Simulation summary

Within an independent-particle absorption spectrum (r²SCAN, shifted to HSE06's gap), tetragonal NaBaH₃ (I4/mcm, tetragonal) (gap: HSE06, wavelength: 589, thickness: 500) is found to have a computed offset of the absorption edge above Eg of 0.50 eV, a real refractive index (589 nm) of 2.02 and a Δn(589 nm) of 0.047.
orthorhombic Ba₂ZnAs₂ (Ibam, orthorhombic) (gap: G0W0, wavelength: 589, thickness: 500) was studied in an independent-particle absorption spectrum (r²SCAN, shifted to G0W0's gap), where its computed offset of the absorption edge above Eg equals 0.20 eV, its real refractive index (589 nm) equals 3.54 and its Δn(589 nm) equals 0.399.
ZnSc2S4 (Fd-3m) (gap: HSE06, wavelength: 589, thickness: 500) was studied in an independent-particle absorption spectrum (r²SCAN+rVV10, shifted to HSE06's gap), where its computed offset of the absorption edge above Eg equals 1.16 eV, its polarization anisotropy of the absorption onset equals 0.00 eV, its α(589 nm) equals 0.37 per μm and its photovoltaic efficiency limit for an absorber thickness of 500 nm equals 12.5 %.
monoclinic iron(II) oxide (C2/m, monoclinic) (gap: HSE06, wavelength: 589, thickness: 500) was studied in an independent-particle absorption spectrum (r²SCAN+U, shifted to HSE06's gap), where its computed offset of the absorption edge above Eg equals 0.74 eV, its real refractive index (589 nm) equals 1.86 and its Δn(589 nm) equals 0.132. In the lab, FeO (Fm-3m) shows a refractive index of 2.32 (at 589 nm, approximate value).
monoclinic Ca₅Mn₄O₁₀ (C2, monoclinic) (gap: HSE06, wavelength: 589, thickness: 500) was studied in an independent-particle absorption spectrum (r²SCAN+U, shifted to HSE06's gap), where its computed offset of the absorption edge above Eg equals 0.03 eV, its polarization anisotropy of the absorption onset equals 0.04 eV, its α(589 nm) equals 0.00 per μm, its photovoltaic efficiency limit for an absorber thickness of 500 nm equals 7.9 %, its real refractive index (589 nm) equals 2.06 and its Δn(589 nm) equals 0.178.
Within r²SCAN+rVV10, rhombohedral cesium hexafluorobromate (R3̄, rhombohedral) (gap: own, wavelength: 589, thickness: 500) is found to have a computed offset of the absorption edge above Eg of 0.00 eV, a computed EP at the smallest direct gap of 1.06 eV, a real refractive index (589 nm) of 1.87 and a Δn(589 nm) of 0.001.
Within an independent-particle absorption spectrum (r²SCAN+rVV10, shifted to HSE06's gap), chalcopyrite BeSiAs2 (I-42d) (gap: HSE06, wavelength: 589, thickness: 500) is found to have a computed offset of the absorption edge above Eg of 1.26 eV, a polarization anisotropy of the absorption onset of 0.04 eV, an α(589 nm) of 0.00 per μm, a photovoltaic efficiency limit for an absorber thickness of 500 nm of 3.2 %, a real refractive index (589 nm) of 3.34 and a Δn(589 nm) of 0.002.
tetragonal LiSrN (P4/nmm, tetragonal) (gap: HSE06, wavelength: 589, thickness: 500) was studied in an independent-particle absorption spectrum (r²SCAN+rVV10, shifted to HSE06's gap), where its computed offset of the absorption edge above Eg equals 0.01 eV, its polarization anisotropy of the absorption onset equals 0.55 eV, its α(589 nm) equals 5.41 per μm, its photovoltaic efficiency limit for an absorber thickness of 500 nm equals 27.3 %, its real refractive index (589 nm) equals 2.54 and its Δn(589 nm) equals 0.006.